Computed values

rock-salt ThS was studied in r²SCAN, where its M_tot per f.u. equals 0.00 μ_B.
the lanthanum tungsten molybdenum nitride LaWMo3N5 (space group Pmmm) was studied in r²SCAN, where its M_tot per f.u. equals 0.00 μ_B.
Within r²SCAN, the barium lanthanum vanadium oxide BaLaV2O6 (space group P4/mmm) is found to have a M_tot per f.u. of 0.00 μ_B.
intermetallic MnRh4CuGa2 (space group P4/mmm) was studied in GGA-PBEsol (remark: other calculations of this phase find no net moment), where its M_tot per f.u. equals 3.79 μ_B.
Li2CrInO4 (space group C2/m) was studied in HSE, where its M_tot per f.u. equals 0.00 μ_B.
Within r²SCAN+rVV10, WTeS (space group Cmc21) is found to have a M_tot per f.u. of 0.00 μ_B.
Within r²SCAN, intermetallic LaRuSn (space group P4/nmm) is found to have a M_tot per f.u. of 0.00 μ_B.
Within r²SCAN, Ca3BC2 (space group P4/mmm) is found to have a M_tot per f.u. of 0.7 μ_B.
the iron titanium bismuth oxide FeTi2BiO6 (space group I4mm) was studied in r²SCAN (remark: another spin order may be lower), where its M_tot per f.u. equals 4.94 μ_B.
SrFeO2I (space group C2/m) was studied in r²SCAN+U, where its M_tot per f.u. equals 0.00 μ_B.
corundum-type In2O3 was studied in r²SCAN+rVV10, where its M_tot per f.u. equals 0.00 μ_B.
Within r²SCAN, Li2EuSiS4 (space group I-42m) (remark: the magnetic order is undecided) is found to have a M_tot per f.u. of 7.00 μ_B.
Within revPBE, intermetallic NiAg (space group Cmmm) is found to have a M_tot per f.u. of 0.26 μ_B.
Within GGA-PBEsol, the lithium osmium chloride LiOsCl6 (space group R-3) (remark: another spin order may be lower) is found to have a M_tot per f.u. of 2.93 μ_B.
Within r²SCAN, intermetallic MnRu5 (space group P-62m) is found to have a M_tot per f.u. of 0.00 μ_B.
Within r²SCAN, the titanium chromium silicide Ti3Cr2Si3 (space group P63/mcm) is found to have a M_tot per f.u. of 0.00 μ_B.